DFT results

r2SCAN meta-GGA predicts that Sc3RhIr2Sn3 (P-62m) has a formation energy of -0.9 eV/atom.